r2SCAN meta-GGA predicts that Ru-99 Moessbauer spectrometry of Mg3Ru3Ga2B (P-62m, #189) has a Ru Mössbauer shift δ (w.r.t. Ru metal) of -0.43 mm/s, an electric quadrupole interaction parameter eQV_zz for ruthenium of 0.11 mm/s, an electric field gradient (EFG) Vzz at ruthenium nuclei of 1.41 ×10²¹ V/m² and a ruthenium electric field gradient (EFG) asymmetry parameter of 0.04.

r2SCAN meta-GGA predicts that Ru-99 Moessbauer spectrometry of La2CoRuGe2 (P-4m2, #115) has a Ru Mössbauer shift δ (w.r.t. Ru metal) of -0.30 mm/s, an electric quadrupole interaction parameter eQV_zz for ruthenium of -0.25 mm/s, an electric field gradient (EFG) Vzz at ruthenium nuclei of -3.21 ×10²¹ V/m² and a ruthenium electric field gradient (EFG) asymmetry parameter of 0.01.

r2SCAN meta-GGA gives Ru-99 Moessbauer spectrometry of La2Ru2Ge2B (C2/m, #12) a Ru Mössbauer shift δ (w.r.t. Ru metal) of -0.19 mm/s, an electric quadrupole interaction parameter eQV_zz for ruthenium of 0.19 mm/s, an electric field gradient (EFG) Vzz at ruthenium nuclei of 2.44 ×10²¹ V/m² and a ruthenium electric field gradient (EFG) asymmetry parameter of 0.52.

r2SCAN meta-GGA gives Ru-99 Moessbauer spectrometry of Cd2RuF8 (C2/m, #12) a Ru Mössbauer shift δ (w.r.t. Ru metal) of -0.34 mm/s, an electric quadrupole interaction parameter eQV_zz for ruthenium of 1.86 mm/s, an electric field gradient (EFG) Vzz at ruthenium nuclei of 24.1 ×10²¹ V/m² and a ruthenium electric field gradient (EFG) asymmetry parameter of 0.31.